[DFT (PBE)] zincblende SiGe (F-43m, cubic), (001) plane strained biaxially by -0.8%: frequency of the lowest Γ-point optical mode (negative values denote imaginary frequencies) = 402.8 cm-1
[r2SCAN meta-GGA] ZrHgCd (F-43m, cubic): enthalpy of formation = 0.0 eV atom⁻¹
[DFT (PBEsol)] Zr2CB (P-3m1, trigonal): Debye temperature Θ_D from the average sound velocity = 588.4 K
[r2SCAN+rVV10] La2ZnSb4 (P-4m2, tetragonal): net magnetization = 0.0 μ_B/atom